First-principles data

According to DFT-r2SCAN, Au2Ba2Ga (space group C2/m) has a 450 nm reflectance of 44 %, a 550 nm reflectance of 59 %, a 633 nm reflectance of 62 % and a 650 nm reflectance of 62 %.

According to DFT (LDA), IrW (space group P4/nmm) has a DOS within ~0.2 eV of EF of 0.689 states/eV per atom.

According to r2SCAN shifted to the HSE06 gap, Tl4Pa3NpO12 (space group Im-3m) has a direct absorption onset at α = 10 μm⁻¹ of 5.27 eV, an α_dir(589 nm) of 0.00 per μm and a maximum theoretical PV efficiency for a 0.5-micrometer-thick absorber (direct absorption only) of 0.1 %.

According to DFT-r2SCAN, Ag4Cu (space group I4/mmm) has a per-atom electron population of the occupied Cu(3d) states of 9.8, a band center ε_3d − EF of occupied Cu states of -2.50 eV, a per-atom electron population of the occupied Ag(4d) states of 9.9 and a band center ε_4d − EF of occupied Ag states of -4.88 eV.

According to PBEsol+DMFT, BCaCo3Cu (space group P6/mmm) (-0.75% isotropic strain within the (0001) plane) has a maximum long-time d-shell magnetic moment in the paramagnetic phase of 0.501 μB, a largest instantaneous d-shell magnetic moment of 1.457 μB and a quasiparticle mass renormalization of 1.924.

According to DFT-HSE06, a (010)-oriented film of F4NiSr (thickness: approx. 7 Å, indexing: ordered cell, substitution: H for outermost F) has an electron affinity χ of 2.64 eV.

At the r2SCAN+rVV10 level, Au3Cl2Cs6I (space group C2/m) shows an energy above the convex hull of 87 meV atom⁻¹, an energy of cohesion of 2.84 eV per atom, a mass density of 4.77 g cm⁻³ and a formation enthalpy with spin-orbit coupling of -1.120 eV per atom.

At the HSE06 with spin–orbit coupling level, positive charge carriers (holes) in ThSe2 (thorium diselenide) (space group Pnma) shows a peak τ-scaled power factor σS²/τ at 300 K of 9.0 ×10¹⁰ W/(m K² s), a peak τ-scaled power factor σS²/τ at 600 K of 27 ×10¹⁰ W/(m K² s) and a peak τ-scaled power factor σS²/τ at 900 K of 45 ×10¹⁰ W/(m K² s).

At the DFT-HSE06 level, Ca2Fe2O5 (dicalcium ferrite) (space group Fmmm) shows a highest Fe on-site moment magnitude within atom-centered spheres of 3.93 μB and a highest O on-site moment magnitude within atom-centered spheres of 0.12 μB. Experimentally, Ca2Fe2O5 (Pnma) has an ordered moment of 4.5 μB (for Fe, 4.2 K).

At the r2SCAN+rVV10 level, PTe4Y5 (space group I4/mmm) shows a main component Vzz of the EFG tensor at P of -3.92 ×10²¹ V/m² and an EFG asymmetry parameter η at the P site of 0.00.

At the DFT-r2SCAN level, Ca2O5Ru (space group P21/c) shows a mass density of 3.78 g cm⁻³, a formation energy with respect to competing phases of 2 meV atom⁻¹ and an energy of cohesion of 5.30 eV per atom.

According to DD-r2SCANH, Au2Al2Se3Te (space group C2) (at 6 GPa) has a theoretical band gap of 1.98 eV.